Simulation summary

## CuMg2InS4 [I-42m], S vacancy
r2SCAN with HSE06 band edges results
trap level Et − Ev (0/2+): 0.66 eV
trap depth Ec − Et (0/2+): 1.74 eV
trap level Et − Ev (2-/0): 2.33 eV
trap depth Ec − Et (2-/0): 0.07 eV

## Ag2GaAlSe4 [I-4], Ni_Ga center
HSE06 hybrid DFT results
trap level Et − Ev (-/0): 0.36 eV
trap depth Ec − Et (-/0): 1.53 eV

## Zr(PO4)F [C2/c], V_F center
HSE06 hybrid DFT results
remark: further charges may be stable
trap level Et − Ev (0/+): 4.54 eV
trap depth Ec − Et (0/+): 1.60 eV
trap level Et − Ev (-/0): 4.95 eV
trap depth Ec − Et (-/0): 1.18 eV

## LiNb3O8 [Cmcm], F on O's site, site 4c at 0 0.92 0.25
r2SCAN with HSE06 band edges results
remark: further charges may be stable
trap level Et − Ev (0/+): 3.89 eV

## Mg2TeS [P3m1], interstitial Te
r2SCAN+rVV10 with HSE06 band edges results
trap level Et − Ev (+/2+): 0.00 eV
trap depth Ec − Et (+/2+): 2.40 eV
trap level Et − Ev (0/+): 0.05 eV
trap depth Ec − Et (0/+): 2.35 eV

## Cu2CdSnS4 [Pmn21], In_Cd center
HSE06 hybrid DFT results
trap level Et − Ev (0/+): 1.12 eV
trap depth Ec − Et (0/+): 0.01 eV

## Ca3Ti2O7 [Cmc21], interstitial O
r2SCAN with HSE06 band edges results
trap level Et − Ev (+/2+): 0.63 eV
trap depth Ec − Et (+/2+): 3.43 eV
trap level Et − Ev (0/+): 0.96 eV
trap depth Ec − Et (0/+): 3.10 eV
trap level Et − Ev (2-/0): 2.69 eV
trap depth Ec − Et (2-/0): 1.37 eV

## monoclinic ZrO2 [P21/c], Hf_Zr–H_i complex
PBE0 results
trap level Et − Ev (-/+): 4.39 eV